Simulation summary

[r2SCAN+rVV10] mercury(II) molybdate [C2/c]: magnetic moment = 0.00 μB per formula unit